Simulation summary

Calculations on a vacancy on the silicon sublattice in Bi2Si2O7 [C2/m] (Δμ at the growth limit of lowest defect ΔH_f) with r²SCAN with HSE06 band edges yield a formation energy at the VBM for charge state +3 of 3.11 eV, a formation energy at the VBM for charge state +1 of 4.13 eV, a formation energy at the VBM for charge state 0 of 4.86 eV, a formation energy at the VBM for charge state -1 of 5.45 eV, a formation energy at the VBM for charge state -2 of 6.60 eV and a formation energy at the VBM for charge state -4 of 9.69 eV. With r²SCAN+rVV10 with HSE06 band edges, we obtain for a vacancy on the carbon sublattice in C4H8Li2O8 [P-1] (2i site, fractional coordinates 0.38, 0.84, 0.17, in equilibrium with the competing phases the host would decompose into) (remark: further charges may be stable) a formation energy at the VBM for charge state +2 of -2.90 eV, a formation energy at the VBM for charge state 0 of 0.42 eV, a formation energy at the VBM for charge state -1 of 5.39 eV and a formation energy at the VBM for charge state -2 of 10.47 eV. With r²SCAN with HSE06 band edges, we obtain for a vacancy on the indium sublattice in delafossite silver indium oxide [R-3m] (in equilibrium with the host's decomposition products) a formation energy at the VBM for charge state +1 of 5.96 eV, a formation energy at the VBM for charge state -2 of 6.73 eV and a formation energy at the VBM for charge state -3 of 7.87 eV. With r²SCAN with HSE06 band edges, we obtain for silicon substituting for aluminum in ordered Ga0.5Al0.5P [R3m] (Δμ at the growth limit of lowest defect ΔH_f) a formation energy at the VBM for charge state +1 of -1.09 eV, a formation energy at the VBM for charge state 0 of 1.12 eV and a formation energy at the VBM for charge state -1 of 3.79 eV. Calculations on a vacancy on the niobium sublattice in NbRuSb half-Heusler (Δμ at the growth limit of lowest defect ΔH_f) with r²SCAN with HSE06 band edges yield a formation energy at the VBM for charge state +3 of 2.51 eV, a formation energy at the VBM for charge state +2 of 2.00 eV, a formation energy at the VBM for charge state +1 of 1.59 eV, a formation energy at the VBM for charge state 0 of 2.32 eV, a formation energy at the VBM for charge state -1 of 3.03 eV and a formation energy at the VBM for charge state -2 of 3.73 eV. Calculations on interstitial H in Rb2AgNbS4 [Fddd] (in the growth that favours it most) with r²SCAN+rVV10 with HSE06 band edges yield a formation energy at the VBM for charge state +1 of 0.24 eV, a formation energy at the VBM for charge state 0 of 2.06 eV and a formation energy at the VBM for charge state -1 of 4.14 eV. Calculations on fluorine substituting for sulfur in ordered Mg0.25Zn0.75S [P-43m] (Δμ at the growth limit of lowest defect ΔH_f) with r²SCAN with HSE06 band edges yield a formation energy at the VBM for charge state +1 of -0.30 eV and a formation energy at the VBM for charge state -1 of 5.26 eV. With r²SCAN with HSE06 band edges, we obtain for F on O's site in ScInO3 [R-3] (in the growth that favours it most) a formation energy at the VBM for charge state +1 of -2.76 eV and a formation energy at the VBM for charge state -1 of 6.46 eV. With r²SCAN with HSE06 band edges, we obtain for Al on Si's site in YSi3N5 [P212121] (site 4a at 0.04 0.96 0.04, in the growth that favours it most) (remark: further charges may be stable) a formation energy at the VBM for charge state 0 of 2.23 eV and a formation energy at the VBM for charge state -1 of 3.22 eV. With r²SCAN with HSE06 band edges, we obtain for zirconium substituting for scandium in Sc11Nb3O24 [P1] (lattice site 1a (0.18 0.36 0.88), growth environment most favourable for its incorporation) a formation energy at the VBM for charge state +1 of -3.77 eV and a formation energy at the VBM for charge state 0 of 0.16 eV. Calculations on chromium substituting for magnesium in Sr2MgH6 [P-3m1] (in equilibrium with the host's decomposition products) with r²SCAN with HSE06 band edges yield a formation energy at the VBM for charge state -2 of 8.89 eV. Calculations on an interstitial copper atom in yttrium cyanamide [C2/m] (Δμ at the growth limit of lowest defect ΔH_f) with r²SCAN with HSE06 band edges yield a formation energy at the VBM for charge state +2 of -0.68 eV, a formation energy at the VBM for charge state +1 of -0.25 eV, a formation energy at the VBM for charge state 0 of 2.40 eV and a formation energy at the VBM for charge state -1 of 5.44 eV. With r²SCAN+rVV10 with HSE06 band edges, we obtain for holmium substituting for praseodymium in CsPrS2 [R-3m] (Δμ at the growth limit of lowest defect ΔH_f) a formation energy at the VBM for charge state +2 of -0.11 eV, a formation energy at the VBM for charge state +1 of -0.06 eV and a formation energy at the VBM for charge state 0 of 0.16 eV. With r²SCAN with HSE06 band edges, we obtain for an indium antisite on the gallium site in ordered In0.5Ga0.5N [I-42d] (in equilibrium with the host's decomposition products) a formation energy at the VBM for charge state 0 of 0.26 eV. With r²SCAN+rVV10 with HSE06 band edges, we obtain for C on Bi's site in La3Cu3Bi4 [I-43d] (in the growth that favours it most) a formation energy at the VBM for charge state 0 of 4.34 eV and a formation energy at the VBM for charge state -1 of 4.36 eV. With r²SCAN+rVV10 with HSE06 band edges, we obtain for Al on Mg's site in AgMg2GaTe4 [I-42m] (in the growth that favours it most) a formation energy at the VBM for charge state +1 of -0.75 eV, a formation energy at the VBM for charge state -1 of 3.13 eV and a formation energy at the VBM for charge state -3 of 8.44 eV. Calculations on arsenic substituting for tellurium in barium ditelluride [I4/mcm] (Δμ at the growth limit of lowest defect ΔH_f) with r²SCAN+rVV10 with HSE06 band edges yield a formation energy at the VBM for charge state +1 of 1.60 eV, a formation energy at the VBM for charge state 0 of 1.33 eV and a formation energy at the VBM for charge state -1 of 1.64 eV. Calculations on an oxygen self-interstitial in PtP2O6 [Pmna] (Δμ at the growth limit of lowest defect ΔH_f) with r²SCAN with HSE06 band edges (remark: further charges may be stable) yield a formation energy at the VBM for charge state 0 of 2.54 eV, a formation energy at the VBM for charge state -1 of 3.94 eV and a formation energy at the VBM for charge state -2 of 6.65 eV. With r²SCAN with HSE06 band edges, we obtain for Ca vacancy in Ca2PtSnO6 [P21/c] (in the growth that favours it most) (remark: further charges may be stable) a formation energy at the VBM for charge state -1 of 4.55 eV and a formation energy at the VBM for charge state -2 of 5.28 eV. Calculations on carbon substituting for oxygen in PtO2N2 [R-3m] (in equilibrium with the host's decomposition products) with r²SCAN+rVV10 with HSE06 band edges (remark: further charges may be stable) yield a formation energy at the VBM for charge state 0 of 4.80 eV, a formation energy at the VBM for charge state -1 of 7.13 eV and a formation energy at the VBM for charge state -2 of 11.00 eV. Calculations on oxygen substituting for nitrogen in o-trizirconium tetranitride (Wyckoff position 4c at (0.01, 0.25, 0.77), chemical potentials set by the host's decomposition phases) with r²SCAN with HSE06 band edges (remark: further charges may be stable) yield a formation energy at the VBM for charge state +1 of -1.54 eV. Calculations on interstitial H in Cu2CdSiSe4 [Pmn21] (in the growth that favours it most) with r²SCAN with HSE06 band edges yield a formation energy at the VBM for charge state +1 of 1.06 eV and a formation energy at the VBM for charge state -1 of 2.62 eV. Calculations on P on Si's site in X2-Lu2SiO5 [C2/c] (in the growth that favours it most) with r²SCAN with HSE06 band edges (remark: further charges may be stable) yield a formation energy at the VBM for charge state +1 of -3.54 eV and a formation energy at the VBM for charge state -1 of 6.96 eV. Calculations on an interstitial hydrogen atom in Mg3Se2S [Cc] (Δμ at the growth limit of lowest defect ΔH_f) with r²SCAN+rVV10 with HSE06 band edges yield a formation energy at the VBM for charge state +1 of 0.18 eV and a formation energy at the VBM for charge state -1 of 4.17 eV.